Simulation summary

rhombohedral Mo2O3 (molybdenum oxide) in R-3c by HSE → calculated minimum direct band gap 2.87 eV
LiYbW2O8 in P2/c by HSE → calculated minimum direct band gap 4.64 eV
monoclinic Na2SnSe3 (sodium tin selenide) in P2_1/c by HSE06+D3 → calculated minimum direct band gap 2.38 eV, calculated energy gap including spin-orbit interaction 2.30 eV, mass density 4.36 g/cm^3, energy above the lowest-energy combination of other phases 43 meV atom⁻¹; vs measured: Na2SnSe3 (orthorhombic): density 3.86 g/cm³ (single crystal, calculated from X-ray cell)
orthorhombic BaSb2Se4 in Cmcm by r2SCAN+rVV10 → calculated minimum direct band gap 0.23 eV, calculated energy gap including spin-orbit interaction 0.11 eV
tetragonal IOTm in P4/nmm by HSE (remark: 4f levels left out) → calculated minimum direct band gap 4.61 eV, calculated energy gap including spin-orbit interaction 4.05 eV, calculated direct gap Eg,dir with spin-orbit coupling included 4.26 eV
orthorhombic Rb2Rh3S4 (rubidium rhodium sulfide) in Fmmm by r²SCAN → calculated minimum direct band gap 0.58 eV
Ba3SrPa2N6 in C2/m by r²SCAN → calculated minimum direct band gap 0.21 eV, calculated energy gap including spin-orbit interaction 0.08 eV
GeP2 in Pbam by HSE → calculated minimum direct band gap 1.64 eV, calculated energy gap including spin-orbit interaction 1.65 eV
Na2EuSiO4 in I-42m by HSE → calculated minimum direct band gap 2.95 eV
monoclinic Sr2Zr3O8 (strontium zirconium oxide) in C2/m by r²SCAN → calculated minimum direct band gap 4.62 eV
NaNpP2O7 in C2 by HSE → calculated minimum direct band gap 3.29 eV
orthorhombic C11H10Cl2N2O9 in P2_12_12 by HSE → calculated minimum direct band gap 4.47 eV, calculated energy gap including spin-orbit interaction 4.45 eV